{"formula": "tetragonal RuRb2O2Cl4", "sg": "I4/mmm", "case": "keeping the Cs2RuO2Cl4 lattice", "xc": "r²SCAN+D3(BJ)", "lowest optical phonon at the zone centre (negative if imaginary) [cm⁻¹]": -124.2, "mean electronic relative permittivity": 2.705, "long-wavelength refractive index (mean over directions)": 1.645}
{"formula": "trigonal CaBaLi2Sb2", "sg": "P-3m1", "case": "keeping the Li2BaCaAs2 lattice", "xc": "r²SCANh", "theoretical smallest direct gap [eV]": 1.138}
{"formula": "tetragonal VAgBaLiSe4", "sg": "I-4", "xc": "HSE06", "formation energy [eV/atom]": -1.18}
{"formula": "CdZn(CN2)2", "sg": "I212121", "xc": "HSE06", "theoretical least direct gap [eV]": 4.51, "density [g/cm³]": 3.52, "energy above competing phases [meV/atom]": 53}
{"formula": "AlTi2C MAX phase", "sg": "P63/mmc", "case": "dilute C-site O", "xc": "r2SCAN", "remark": "with a chemical potential of -2.12 eV for the replaced atom", "heat of solution from its element [eV]": -5.82}
{"formula": "trigonal VSi5C6", "sg": "P3m1", "xc": "PET-OMat-S (machine-learned potential)", "shear modulus (Hill average) [GPa]": 132.8, "Young's modulus (Hill average) [GPa]": 327.7, "elastic constant C11 [GPa]": 432.0, "elastic constant C12 [GPa]": 108.4, "elastic constant C13 [GPa]": 75.58, "elastic constant C33 [GPa]": 463.8}
{"formula": "MnFe6Ga6", "sg": "Immm", "xc": "r2SCAN", "elastic constant (C11) [GPa]": 262, "elastic constant (C12) [GPa]": 47.1, "elastic constant (C13) [GPa]": 104, "elastic constant (C22) [GPa]": 277, "elastic constant (C23) [GPa]": 44.6, "elastic constant (C33) [GPa]": 264}
{"formula": "triclinic MnTl2I5", "sg": "P1", "xc": "r²SCAN+U+rVV10", "mean Bader basin volume (Tl) [Å³]": 33.2, "mean Bader basin volume (Mn) [Å³]": 15.0, "mean Bader basin volume (I) [Å³]": 45.5}
{"formula": "monoclinic Al2GaP3", "sg": "Cc", "case": "P vacancy, 4a (0.37, 0.42, 0.13)", "xc": "r²SCAN with HSE06 band edges", "remark": "further charges may be stable", "emission width at 300 K (hole capture at charge 0) [eV]": 0.40}
{"formula": "tetragonal InPd14Y", "sg": "P4/mmm", "xc": "r2SCAN", "states at the Fermi level per eV per atom of its element (Y 4d)": 0.13, "states at the Fermi level per eV per atom of its element (Pd 4d)": 0.94, "states at the Fermi level per eV per atom of its element (In 5s)": 0.078, "states at the Fermi level per eV per atom of its element (In 5p)": 0.18}
{"formula": "orthorhombic NdPS", "sg": "Pnma", "case": "S vacancy, 4c site (0.48, 0.25, 0.69), most favorable growth conditions for this defect", "xc": "r²SCAN with HSE06 band edges", "formation energy with Fermi level at valence band top (charge +2) [eV]": 0.43, "formation energy with Fermi level at valence band top (charge +1) [eV]": 1.13, "formation energy with Fermi level at valence band top (charge 0) [eV]": 1.88}
{"formula": "RbLiU2Se4", "sg": "Cmcm", "xc": "r²SCAN+rVV10", "nearest neighbours (Li–Se) [Å]": 2.49, "nearest neighbours (U–Se) [Å]": 2.92, "nearest neighbours (Rb–Se) [Å]": 3.37}
{"formula": "NaI", "sg": "Fm-3m", "xc": "revTPSS", "elastic constant C33 [GPa]": 32.4, "elastic constant C44 [GPa]": 7.1, "elastic constant C66 [GPa]": 7.1, "expt.": "C44 = 7.42 GPa (NaCl type, single crystal, 298 K, adiabatic)"}
{"formula": "tetragonal Sn2ZnK2Se6", "sg": "P4/ncc", "xc": "optB86b-vdW", "formation energy [eV/atom]": -0.72}
{"formula": "monoclinic Cr2O13P3", "sg": "P21/c", "xc": "r²SCAN+U", "magnetisation [T]": 0.052, "spin polarisation at Fermi level [%]": 100}
{"formula": "a-Si–B–O–N (31.8 at.% Si, 2.8 at.% B, 60.9 at.% O and 4.6 at.% N)", "xc": "r2SCAN", "remark": "a learned potential made the glass", "static dielectric constant": 3.845}